Crystal  Space group  System  Theory  Remark  Result  lab value
tetragonal V₄Al₃ intermetallic  I4/mmm, tetragonal  -  DFT (r2SCAN)  -  E_coh per atom 4.45 eV/atom; Fermi-level density of states 0.50 per eV per atom; bare linear specific-heat coefficient γ_b 8.26 mJ/(mol K²); D_calc 4.76 g/cm3  -
Sn₁₅.₁In₈.₅Zn₈.₅Al₆.₆O₆₁.₃ glass  -  -  r2SCAN+rVV10  a learned potential made the glass  S_vib at T = 300 K 2.41 k_B per atom; E_ZPE 68.4 meV per atom  -
Ca7Sn3O2  Cmmm  -  DFT (r2SCAN)  -  E_hull 90 meV per atom; E_coh per atom 4.04 eV/atom; Fermi-level density of states 0.34 per eV per atom; bare linear specific-heat coefficient γ_b 9.6 mJ/(mol K²); D_calc 3.94 g/cm3; formation energy per atom including spin-orbit coupling -1.542 eV/atom  -
B33 ZrAl  -  -  DFT (r2SCAN)  -  E_hull 22 meV per atom; E_coh per atom 5.16 eV/atom; Fermi-level density of states 0.58 per eV per atom; bare linear specific-heat coefficient γ_b 2.74 mJ/(mol K²); D_calc 5.00 g/cm3  density 5.022 g/cm³ (X-ray density)
monoclinic lanthanum iron antimonide (La₂Fe₄Sb₅)  Cm, monoclinic  -  DFT (r2SCAN)  -  E_hull 97 meV per atom; E_coh per atom 4.04 eV/atom; Fermi-level density of states 0.45 per eV per atom; bare linear specific-heat coefficient γ_b 11.8 mJ/(mol K²); D_calc 7.19 g/cm3; formation energy per atom including spin-orbit coupling -0.473 eV/atom  -
monoclinic Co₂NiPt₃Cu₆ intermetallic  C2/m, monoclinic  -  PBEsol+DMFT  -  Sommerfeld coefficient γ 186.6 mJ/(mol K²)  -
Al₄₅.₅O₂₇.₃N₂₇.₃ glass  -  -  r2SCAN+rVV10  a learned potential made the glass  S_vib at T = 300 K 1.46 k_B per atom; E_ZPE 93.4 meV per atom  -
cubic TiAgZnAl intermetallic  F4̄3m, cubic  -  PBEsol+DMFT  -  Sommerfeld coefficient γ 6.472 mJ/(mol K²)  -
L12 FeNi₃  Pm3̄m, cubic  -  DFT (r2SCAN)  -  E_hull 0.0 meV per atom; E_coh per atom 4.79 eV/atom; Fermi-level density of states 0.61 per eV per atom; bare linear specific-heat coefficient γ_b 5.72 mJ/(mol K²); D_calc 8.87 g/cm3  -
orthorhombic scandium tantalum nitride (Sc₃TaN₄)  Cmmm, orthorhombic  -  r2SCAN, harmonic, at constant volume  -  r²SCAN-calculated harmonic lattice heat capacity C_v at 298 K 149.6 J/(mol K)  -
SrUO4  R-3m  -  DFT (r2SCAN)  -  C_v(50 K) 19.8 J/(mol K); C_v(100 K) 52.2 J/(mol K); C_v(200 K) 97.2 J/(mol K); C_v(298 K) 120.0 J/(mol K); C_v(600 K) 141.0 J/(mol K); C_v(1000 K) 146.4 J/(mol K)  heat capacity 130.62 J/(mol K) (α (rhombohedral), 298.15 K, low-temperature calorimetry)
monoclinic calcium lanthanum nitride (CaLaN₄)  C2, monoclinic  -  r2SCAN, harmonic  -  upper-to-lower edge frequency ratio of the lowest phonon band gap (r2SCAN, 1 if no gap) 1.12; r2SCAN zero-point vibrational energy 69.6 meV per atom; r²SCAN-calculated S_vib at 298 K 132.6 J/(mol K)  -
orthorhombic Y₃GeC  Cmcm, orthorhombic  -  DFT (r2SCAN)  -  E_hull 12 meV per atom; E_coh per atom 5.47 eV/atom; Fermi-level density of states 0.38 per eV per atom; bare linear specific-heat coefficient γ_b 4.45 mJ/(mol K²); D_calc 5.26 g/cm3  -
Mg2Hg2IO6  C2/m  -  DFT (r2SCAN)  -  E_hull 82 meV per atom; E_coh per atom 3.32 eV/atom; Fermi-level density of states 0.05 per eV per atom; bare linear specific-heat coefficient γ_b 1.2 mJ/(mol K²); D_calc 6.40 g/cm3; formation energy per atom including spin-orbit coupling -1.244 eV/atom  -
tetragonal Cd₂SnSiAs₄  I4̄2m, tetragonal  -  r2SCAN+rVV10  -  C_v(50 K) 69.6 J/(mol K); C_v(100 K) 127.2 J/(mol K); C_v(200 K) 172.8 J/(mol K); C_v(298 K) 186.4 J/(mol K); C_v(600 K) 196.0 J/(mol K); C_v(1000 K) 198.4 J/(mol K)  -
HfZr2  P6/mmm  -  DFT (r2SCAN)  -  E_hull 0.0 meV per atom; E_coh per atom 5.94 eV/atom; Fermi-level density of states 0.67 per eV per atom; bare linear specific-heat coefficient γ_b 4.74 mJ/(mol K²); D_calc 8.82 g/cm3; formation energy per atom including spin-orbit coupling -0.032 eV/atom  -
orthorhombic LaPdIn₄ intermetallic  Cmcm, orthorhombic  -  DFT (r2SCAN)  -  E_hull 0.0 meV per atom; E_coh per atom 3.57 eV/atom; Fermi-level density of states 0.32 per eV per atom; bare linear specific-heat coefficient γ_b 4.56 mJ/(mol K²); D_calc 8.08 g/cm3  -
monoclinic europium magnesium neptunium oxide (Eu₂MgNpO₆)  C2/m, monoclinic  -  r2SCAN+U  -  Fermi-level density of states 1.00 per eV per atom; bare linear specific-heat coefficient γ_b 23.5 mJ/(mol K²); D_calc 8.08 g/cm3; density of states at the Fermi level with spin-orbit coupling 1.00 per eV per atom  -
BaTiBO4F  P1  -  a learned potential, harmonic, at constant volume, without any electrons' part, on a structure that the potential relaxed and DFT didn't  -  harmonic heat capacity at 298 K by a learned potential 139.2 J/(mol K)  -
tetragonal cobalt silicide (Co₃Si)  I4/mcm, tetragonal  (101) face, 6.0 Å thick film  PBEsol+DMFT  -  Sommerfeld coefficient γ 34.296 mJ/(mol K²)  -
monoclinic Sr₂Pd₂Sn₃ intermetallic  C2/m, monoclinic  -  DFT (r2SCAN)  -  E_hull 90 meV per atom; E_coh per atom 3.75 eV/atom; Fermi-level density of states 0.48 per eV per atom; bare linear specific-heat coefficient γ_b 7.98 mJ/(mol K²); D_calc 6.97 g/cm3; formation energy per atom including spin-orbit coupling -0.667 eV/atom  -
hexagonal Mg₃IrNi₂In₃ intermetallic  P6̄2m, hexagonal  -  PBEsol+DMFT  -  Sommerfeld coefficient γ 10.170 mJ/(mol K²)  -
tetragonal Ga₅P₄As  I4̄m2, tetragonal  -  DFT (r2SCAN)  -  lowest ω_opt(Γ) (< 0 if imaginary) 69.96 cm^-1; direction-averaged CLTE at 300 K 4.836 ×10⁻⁶ K⁻¹; thermodynamic Grüneisen parameter γ_th at 300 K 0.695; C_p at 300 K 220.8 J/(mol K); S(298.15 K) 274.3 J/(mol K)  -
orthorhombic Cr₅Al intermetallic  Cmmm, orthorhombic  -  PBEsol+DMFT  -  Sommerfeld coefficient γ 29.346 mJ/(mol K²)  -
tetragonal RhPt₁₂Zn₃ intermetallic  P4/mmm, tetragonal  -  DFT (r2SCAN)  -  E_hull 0.0 meV per atom; E_coh per atom 5.16 eV/atom; Fermi-level density of states 0.83 per eV per atom; bare linear specific-heat coefficient γ_b 31.2 mJ/(mol K²); D_calc 18.49 g/cm3; formation energy per atom including spin-orbit coupling -0.269 eV/atom  -
monoclinic Ca₄SnBi₂ intermetallic  C2/m, monoclinic  -  r2SCAN+rVV10  -  E_hull 117 meV per atom; E_coh per atom 3.35 eV/atom; Fermi-level density of states 0.002 per eV per atom; bare linear specific-heat coefficient γ_b 0.028 mJ/(mol K²); D_calc 5.04 g/cm3; formation energy per atom including spin-orbit coupling -0.840 eV/atom  -
triclinic Mg₁₃ZnGe₁₄Sb₂₇P  P1, triclinic  element: P  PBEsol, harmonic, at constant volume  -  harmonic C_v(298 K) from PBEsol 1322 J/(mol K)  -
tetragonal zirconium hydride (Zr₅H₈)  I4/m, tetragonal  element: H  r2SCAN, harmonic, at constant volume  -  r²SCAN-calculated harmonic lattice heat capacity C_v at 298 K 142 J/(mol K)  -
orthorhombic tantalum zinc nitride (Ta₃ZnN)  Cmcm, orthorhombic  -  DFT (r2SCAN)  -  E_hull 80 meV per atom; E_coh per atom 6.65 eV/atom; Fermi-level density of states 0.34 per eV per atom; bare linear specific-heat coefficient γ_b 4.00 mJ/(mol K²); D_calc 14.6 g/cm3; formation energy per atom including spin-orbit coupling -0.631 eV/atom  -
hexagonal Cr₃Fe₃GeAs₂  P6̄2m, hexagonal  -  DFT (r2SCAN)  -  E_hull 114 meV per atom; E_coh per atom 3.89 eV/atom; Fermi-level density of states 0.63 per eV per atom; bare linear specific-heat coefficient γ_b 13.41 mJ/(mol K²); D_calc 7.08 g/cm3  -
tetragonal MgAg₄Au₅ intermetallic  P4/mmm, tetragonal  -  DFT (r2SCAN)  -  E_hull 35 meV per atom; E_coh per atom 3.20 eV/atom; Fermi-level density of states 0.26 per eV per atom; bare linear specific-heat coefficient γ_b 6.1 mJ/(mol K²); D_calc 13.63 g/cm3; formation energy per atom including spin-orbit coupling -0.164 eV/atom  -
monoclinic strontium calcium telluride (Sr₅CaTe₆)  C2/m, monoclinic  -  r2SCAN+rVV10  -  S_vib(50 K) 89 J/(mol K); S_vib(100 K) 232 J/(mol K); S_vib(200 K) 419 J/(mol K); S_vib(298 K) 534 J/(mol K); S_vib(600 K) 742 J/(mol K); S_vib(1000 K) 894 J/(mol K)  -